Computed values

1. amorphous As5Se51S44: r2SCAN+rVV10 (remark: a learned potential made the glass) vibrational specific heat (harmonic, T = 500 K) 0.415 J/(g K), vibrational specific heat (harmonic, T = 600 K) 0.419 J/(g K)
2. a-Ni54Ti27Mo19: DFT-r2SCAN (remark: a learned potential made the glass) vibrational specific heat (harmonic, T = 500 K) 0.386 J/(g K), vibrational specific heat (harmonic, T = 600 K) 0.389 J/(g K)
3. non-crystalline (HfO2)0.734(Al2O3)0.266: r2SCAN+rVV10 (remark: a learned potential made the glass) vibrational specific heat (harmonic, T = 100 K) 0.128 J/(g K), vibrational specific heat (harmonic, T = 150 K) 0.201 J/(g K), vibrational specific heat (harmonic, T = 200 K) 0.262 J/(g K), vibrational specific heat (harmonic, T = 250 K) 0.310 J/(g K), vibrational specific heat (harmonic, T = 300 K) 0.347 J/(g K), vibrational specific heat (harmonic, T = 400 K) 0.395 J/(g K)
4. a-Co68Ta6B26: DFT-r2SCAN (remark: a learned potential made the glass) vibrational specific heat (harmonic, T = 500 K) 0.432 J/(g K), vibrational specific heat (harmonic, T = 600 K) 0.441 J/(g K)
5. amorphous Ge26Te74: r2SCAN+rVV10 (remark: a learned potential made the glass) vibrational specific heat (harmonic, T = 500 K) 0.218 J/(g K), vibrational specific heat (harmonic, T = 600 K) 0.218 J/(g K)
6. non-crystalline (SnO2)0.67(ZnO)0.33: r2SCAN+rVV10 (remark: a learned potential made the glass) vibrational specific heat (harmonic, T = 100 K) 0.173 J/(g K), vibrational specific heat (harmonic, T = 150 K) 0.255 J/(g K), vibrational specific heat (harmonic, T = 200 K) 0.318 J/(g K), vibrational specific heat (harmonic, T = 250 K) 0.365 J/(g K), vibrational specific heat (harmonic, T = 300 K) 0.399 J/(g K), vibrational specific heat (harmonic, T = 400 K) 0.443 J/(g K)
7. non-crystalline (B2O3)0.208(Y2O3)0.181(ZrO2)0.333(SiO2)0.278: r2SCAN+rVV10 (remark: a learned potential made the glass) vibrational specific heat (harmonic, T = 100 K) 0.219 J/(g K), vibrational specific heat (harmonic, T = 150 K) 0.333 J/(g K), vibrational specific heat (harmonic, T = 200 K) 0.423 J/(g K), vibrational specific heat (harmonic, T = 250 K) 0.494 J/(g K), vibrational specific heat (harmonic, T = 300 K) 0.550 J/(g K), vibrational specific heat (harmonic, T = 400 K) 0.630 J/(g K)
8. non-crystalline Al0.48Zr0.31La0.21O1.352N0.202: r2SCAN+rVV10 (remark: a learned potential made the glass) vibrational specific heat (harmonic, T = 100 K) 0.184 J/(g K), vibrational specific heat (harmonic, T = 150 K) 0.288 J/(g K), vibrational specific heat (harmonic, T = 200 K) 0.371 J/(g K), vibrational specific heat (harmonic, T = 250 K) 0.436 J/(g K), vibrational specific heat (harmonic, T = 300 K) 0.485 J/(g K), vibrational specific heat (harmonic, T = 400 K) 0.549 J/(g K)
9. amorphous Ti70Zr22Cu8: DFT-r2SCAN (remark: a learned potential made the glass) vibrational specific heat (harmonic, T = 100 K) 0.264 J/(g K), vibrational specific heat (harmonic, T = 150 K) 0.337 J/(g K), vibrational specific heat (harmonic, T = 200 K) 0.371 J/(g K), vibrational specific heat (harmonic, T = 250 K) 0.389 J/(g K), vibrational specific heat (harmonic, T = 300 K) 0.400 J/(g K), vibrational specific heat (harmonic, T = 400 K) 0.410 J/(g K)
10. a-Fe77W8B15: DFT-r2SCAN (remark: a learned potential made the glass) vibrational specific heat (harmonic, T = 100 K) 0.199 J/(g K), vibrational specific heat (harmonic, T = 150 K) 0.277 J/(g K), vibrational specific heat (harmonic, T = 200 K) 0.322 J/(g K), vibrational specific heat (harmonic, T = 250 K) 0.349 J/(g K), vibrational specific heat (harmonic, T = 300 K) 0.366 J/(g K), vibrational specific heat (harmonic, T = 400 K) 0.386 J/(g K)
11. non-crystalline Ge40As21Te39: r2SCAN+rVV10 (remark: a learned potential made the glass) vibrational specific heat (harmonic, T = 100 K) 0.196 J/(g K), vibrational specific heat (harmonic, T = 150 K) 0.227 J/(g K), vibrational specific heat (harmonic, T = 200 K) 0.242 J/(g K), vibrational specific heat (harmonic, T = 250 K) 0.249 J/(g K), vibrational specific heat (harmonic, T = 300 K) 0.253 J/(g K), vibrational specific heat (harmonic, T = 400 K) 0.258 J/(g K)
12. non-crystalline (SiO2)0.837(B2O3)0.163: r2SCAN+rVV10 (remark: a learned potential made the glass; the cells have voids) vibrational specific heat (harmonic, T = 100 K) 0.277 J/(g K), vibrational specific heat (harmonic, T = 150 K) 0.426 J/(g K), vibrational specific heat (harmonic, T = 200 K) 0.556 J/(g K), vibrational specific heat (harmonic, T = 250 K) 0.667 J/(g K), vibrational specific heat (harmonic, T = 300 K) 0.763 J/(g K), vibrational specific heat (harmonic, T = 400 K) 0.913 J/(g K)
13. a-Ni68Ta5Si27: DFT-r2SCAN (remark: a learned potential made the glass) vibrational specific heat (harmonic, T = 500 K) 0.423 J/(g K), vibrational specific heat (harmonic, T = 600 K) 0.429 J/(g K)
14. a-W76B24: DFT-r2SCAN (remark: a learned potential made the glass) vibrational specific heat (harmonic, T = 100 K) 0.0975 J/(g K), vibrational specific heat (harmonic, T = 150 K) 0.121 J/(g K), vibrational specific heat (harmonic, T = 200 K) 0.136 J/(g K), vibrational specific heat (harmonic, T = 250 K) 0.145 J/(g K), vibrational specific heat (harmonic, T = 300 K) 0.152 J/(g K), vibrational specific heat (harmonic, T = 400 K) 0.161 J/(g K)
15. non-crystalline (PbO)0.571(Bi2O3)0.242(WO3)0.186: r2SCAN+rVV10 (remark: a learned potential made the glass) vibrational specific heat (harmonic, T = 100 K) 0.133 J/(g K), vibrational specific heat (harmonic, T = 150 K) 0.170 J/(g K), vibrational specific heat (harmonic, T = 200 K) 0.196 J/(g K), vibrational specific heat (harmonic, T = 250 K) 0.214 J/(g K), vibrational specific heat (harmonic, T = 300 K) 0.227 J/(g K), vibrational specific heat (harmonic, T = 400 K) 0.243 J/(g K)
16. non-crystalline (HfO2)0.817(Nb2O5)0.148(Bi2O3)0.036: r2SCAN+rVV10 (remark: a learned potential made the glass) vibrational specific heat (harmonic, T = 100 K) 0.130 J/(g K), vibrational specific heat (harmonic, T = 150 K) 0.192 J/(g K), vibrational specific heat (harmonic, T = 200 K) 0.240 J/(g K), vibrational specific heat (harmonic, T = 250 K) 0.276 J/(g K), vibrational specific heat (harmonic, T = 300 K) 0.303 J/(g K), vibrational specific heat (harmonic, T = 400 K) 0.337 J/(g K)
17. amorphous Hf69Sr31 oxide: r2SCAN+rVV10 (remark: a learned potential made the glass) vibrational specific heat (harmonic, T = 500 K) 0.343 J/(g K), vibrational specific heat (harmonic, T = 600 K) 0.353 J/(g K)
18. non-crystalline (La2O3)0.258(TiO2)0.403(HfO2)0.34: r2SCAN+rVV10 (remark: a learned potential made the glass) vibrational specific heat (harmonic, T = 100 K) 0.161 J/(g K), vibrational specific heat (harmonic, T = 150 K) 0.236 J/(g K), vibrational specific heat (harmonic, T = 200 K) 0.293 J/(g K), vibrational specific heat (harmonic, T = 250 K) 0.334 J/(g K), vibrational specific heat (harmonic, T = 300 K) 0.364 J/(g K), vibrational specific heat (harmonic, T = 400 K) 0.401 J/(g K)
19. non-crystalline (ZnO)0.8(SnO2)0.12(HfO2)0.08: r2SCAN+rVV10 (remark: a learned potential made the glass) vibrational specific heat (harmonic, T = 500 K) 0.500 J/(g K), vibrational specific heat (harmonic, T = 600 K) 0.514 J/(g K)
20. amorphous Zr50N35Ta10B5: DFT-r2SCAN (remark: a learned potential made the glass; some cells are partly ordered) vibrational specific heat (harmonic, T = 100 K) 0.151 J/(g K), vibrational specific heat (harmonic, T = 150 K) 0.211 J/(g K), vibrational specific heat (harmonic, T = 200 K) 0.253 J/(g K), vibrational specific heat (harmonic, T = 250 K) 0.281 J/(g K), vibrational specific heat (harmonic, T = 300 K) 0.300 J/(g K), vibrational specific heat (harmonic, T = 400 K) 0.323 J/(g K)
21. non-crystalline C70H30 (mass density 2.146 g cm⁻³): r2SCAN+rVV10 (remark: a learned potential made the glass) vibrational specific heat (harmonic, T = 500 K) 1.50 J/(g K), vibrational specific heat (harmonic, T = 600 K) 1.73 J/(g K)
22. non-crystalline (ZrO2)0.503(SiO2)0.272(HfO2)0.178(La2O3)0.047: r2SCAN+rVV10 (remark: a learned potential made the glass) vibrational specific heat (harmonic, T = 500 K) 0.511 J/(g K), vibrational specific heat (harmonic, T = 600 K) 0.531 J/(g K)
23. a-Mo77Fe23: DFT-r2SCAN (remark: a learned potential made the glass; some cells are partly ordered) vibrational specific heat (harmonic, T = 500 K) 0.281 J/(g K), vibrational specific heat (harmonic, T = 600 K) 0.283 J/(g K)
24. non-crystalline (SiO2)0.777(MgO)0.16(Y2O3)0.064: r2SCAN+rVV10 (remark: a learned potential made the glass) vibrational specific heat (harmonic, T = 500 K) 0.883 J/(g K), vibrational specific heat (harmonic, T = 600 K) 0.935 J/(g K)